Simulation summary

Compound	Symmetry	Case	Method	Result
olivine-type Ca2SnS4	-	negative charge carriers (e⁻)	HSE06 with spin–orbit coupling	peak thermoelectric power factor per relaxation time at 300 K 11 ×10¹⁰ W/(m K² s); peak thermoelectric power factor per relaxation time at 600 K 18 ×10¹⁰ W/(m K² s); peak thermoelectric power factor per relaxation time at 900 K 22 ×10¹⁰ W/(m K² s)
Pd3Be	Cmcm	-	r2SCAN	DOS(E_F) 0.30 per eV per atom